Computed values

compound	space group	system	method	remark	result
BaAg2Au9	R-3m	-	r²SCAN	-	volume 21 Å³/atom
Cs3SrMn2Br9	P-3m1	-	r2SCAN+U+rVV10	-	computed least direct gap 4.34 eV
Ca4Fe9O17	P1	-	r2SCAN+U	the magnetic order is undecided	largest atomic moment 3.98 μB; magnetisation 0.00 T; lead of parallel spins over the best other order -96 meV per magnetic atom
film of Pt(111) on Te2O5(001)	-	-	r2SCAN+rVV10	this method failed a lab check: work of separation	work of separation 1.09 J/m²
CaYCuTe3	P2_1/m	conduction electrons	r2SCAN + spin-orbit coupling	The undoped crystal's own electrons and holes change the coefficient by 10 μV/K or more up to 10¹⁸ per cm³ at 600 K and up to 10¹⁹ at 900 K, and the second set's often at heavier doping and lower temperature too. Those values hang on the gap, and on giving electrons and holes the same relaxation time. r2SCAN usually makes a gap too narrow. HSE06 gives these bands a gap of 0.92 eV	Seebeck coefficient at 900 K (doping 1e+18 per cm³) -148 μV/K; Seebeck coefficient at 900 K (doping 1e+19 per cm³) -295 μV/K; Seebeck coefficient at 900 K (doping 1e+20 per cm³) -168 μV/K
Nb4AlC2As (11-20) surface	P-6m2	film 4.8 angstroms in thickness	r2SCAN+D3(BJ)	-	density of states within about 0.2 eV of the Fermi level 0.570 states/eV per atom
Ca2CoPdO5	Cmc2_1	-	r2SCAN+U	-	mean Bader basin volume (Ca) 11.2 Å³; mean Bader basin volume (Co) 9.9 Å³; mean Bader basin volume (Pd) 11.5 Å³; mean Bader basin volume (O) 12.1 Å³
Li3Tl3CdCl8	R-3m	-	r2SCAN+rVV10 shifted to the HSE06 gap	-	onset of direct absorption at 1 per μm 4.06 eV; computed onset above band gap 1.13 eV; onset of direct absorption at 10 per μm 4.20 eV; direct absorption at 589 nm 0.00 per μm; efficiency of an ideal solar cell 0.5 μm thick by direct absorption 0.0 %
Sr3Al2As4	C2/c	-	r2SCAN+rVV10 and r2SCAN	-	mean longitudinal polar phonon 24 meV
Ca3B2N4	Pnnm	interstitial H	DD-RSH-CAM	-	transition level above valence band (+1/-1) 3.24 eV; transition level below conduction band (+1/-1) 1.26 eV
Sn4PbGeS2Te4	Cm	-	r²SCAN	-	lowest optical phonon at the zone centre (negative if imaginary) 35.53 cm⁻¹
monolayer BiOCl on ZrSiS	-	-	r2SCAN+rVV10	-	unrelaxed work of separation 0.231 J/m²; spacing 3.23 Å; work function of the contact 4.82 eV; change of vacuum level on adding the sheet -0.0192 eV
C28H24Cl2CuN16O8	P-1	-	r2SCAN+rVV10	-	magnetic moment 0.0 μB/atom
HgZnSe2	I-42d	-	r2SCAN+rVV10	-	gap slope with pressure 39.8 meV/GPa; computed gap slope with log volume -2.41 eV; computed least direct gap slope with log volume -2.41 eV; hydrostatic bulk modulus 60.5 GPa
film of Mg(0001) on cubic ZnS(110)	-	-	r2SCAN+rVV10	-	shortest distance across 2.48 Å; interface dipole -0.749 eV
SrSiTeO6	P312	free holes	HSE06 + spin-orbit coupling	The holes are so heavy that they may hop rather than move in bands, which the calculation assumes	highest power factor over relaxation time (300 K) 22 ×10¹⁰ W/(m K² s); highest power factor over relaxation time (600 K) 22 ×10¹⁰ W/(m K² s); highest power factor over relaxation time (900 K) 20 ×10¹⁰ W/(m K² s)